Calculated properties

1. Mn2PtNi9 (Cmmm): HSE12 density of states N(E) averaged over approximately E_F ± 0.4 eV 0.217 states/eV per atom, spin polarisation in the vicinity of the Fermi level -31.11 %, highest spin moment of any atom 3.971 Bohr magnetons